DFT results

r2SCAN predicts that monoclinic BiHf2InO8 [P2, #3] has a ΔH_f of -2.52 eV/atom. AM05 predicts that tetragonal H2I4KRb [I422, #97] has a ΔH_f of -0.82 eV/atom. TM gives tetragonal AsB4PSb2 [I-42m, #121] a ΔH_f of 0.16 eV/atom. r2SCAN+D3(BJ) predicts that Ag2HgSnS4 [I-42m] has a ΔH_f of -0.35 eV/atom. r2SCAN+U gives trigonal Ag2F9K3Ni [P-3m1, #164] a ΔH_f of -2.25 eV/atom. r2SCAN predicts that half-Heusler TiPtGe [F-43m] has a ΔH_f of -0.97 eV/atom. PET-MAD-S 1.6+D3(BJ) (machine-learned potential) gives Rh3P3I5Br [P31m] a ΔH_f of -0.53 eV/atom. PBEsol gives monoclinic Mg3Pb3S2Se4 [Cm, #8] a ΔH_f of -0.79 eV/atom. PET-OMat-S (machine-learned potential) predicts that RePd5Pb [P4/mmm] has a ΔH_f of 0.05 eV/atom. r2SCAN predicts that tetragonal Ca10FGe6 [I-42m, #121] has a ΔH_f of -1.04 eV/atom. r2SCAN predicts that trigonal BaPbSn [P3m1, #156] has a ΔH_f of -0.67 eV/atom. AM05 predicts that hexagonal Fe2Sn [P63/mmc, #194] (remark: doubtful: it includes the strain energy of another functional's geometry) has a ΔH_f of 0.15 eV/atom. r2SCAN predicts that Co2PtNi [Pmma] (remark: doubtful: it includes the strain energy of another functional's geometry) has a ΔH_f of -0.08 eV/atom. r2SCAN gives rhombohedral IrOs3Si4 [R3, #146] a ΔH_f of -0.37 eV/atom. r2SCAN+SOC gives rhombohedral Al2N6NbW3 [R3, #146] a ΔH_f of -0.66 eV/atom. r2SCAN+rVV10 gives orthorhombic BaBi2Ga [Cccm, #66] a ΔH_f of -0.55 eV/atom.